Within r2SCAN+rVV10, Hg4Se3S (space group P3221) is found to have a unit cell volume of 614.6 Å³ and a number of formula units Z of 3.
Ta6BSi2 (space group P-62m) was studied in GGA-PBE, where its unit cell volume equals 140.1 Å³, its number of formula units Z equals 1 and its volume per atom equals 15.56 Å³.
Within MACE-MPA-0 (machine-learned potential), the magnesium palladium oxide MgPdO$_3$ (space group #194) is found to have a unit cell volume of 164.2 Å³ and a number of atoms in the cell of 10.
Within GGA-PBEsol, ordered GaAs$_{0.5}$Sb$_{0.5}$ (space group #160) is found to have a unit cell volume (hexagonal axes, 24 atoms) of 614.0 Å³.
Within HSE, MgBeSe2 (space group Cmmm) is found to have a unit cell volume of 361.3 Å³ and a number of formula units Z of 4.
MgZnO2 (space group Pmc21) was studied in GGA-PBEsol, where its unit cell volume (8 atoms) equals 94.62 Å³ and its volume per atom equals 11.83 Å³.
intermetallic PtCd$_2$Ag$_2$ (space group #8) was studied in GGA-PBEsol, where its unit cell volume equals 172.1 Å³, its number of atoms in the cell equals 10 and its volume per atom equals 17.21 Å³.
Within r²SCAN, the lanthanum silver zinc silicide La$_2$AgZn$_4$Si$_3$ (space group #115) is found to have a unit cell volume (Z = 1) of 189.8 Å³.